r²SCAN+rVV10 run on monoclinic BaSr2SnSeS3 (Cm) finished: unit-cell volume = 465.4 Å³, number of formula units Z = 2
PBEsol run on hexagonal LaRu3Si2 (P6/mmm) finished: conventional cell volume = 97.91 Å³, number of atoms in the cell = 6
HSE06 run on tetragonal Cu2BeGeSe4 (I-42m) finished: unit cell volume = 327.2 Å³, number of atoms in the cell = 16, volume per atom = 20.45 Å³
PBE run on orthorhombic PbGe9 (Imm2) finished: cell volume = 511.6 Å³, number of atoms in the cell = 20
SCAN run on half-Heusler TiIrAs (F-43m) finished: cell volume V = 200.6 Å³, number of formula units Z = 4, volume per atom = 16.72 Å³
r²SCAN run on triclinic CdScAlSe3Te (P1) finished: conventional cell volume (Z = 1) = 207.2 Å³, volume per atom = 29.60 Å³
HSE06 run on rhombohedral Sn4Ge3Pb3 (R3m) finished: unit cell volume (hexagonal axes, 30 atoms) = 995.4 Å³, volume per atom = 33.18 Å³
PET-OMat-S (machine-learned potential) run on orthorhombic Mg2HgS2Te (Cmc21) finished: unit cell volume = 657.1 Å³, number of atoms in the cell = 24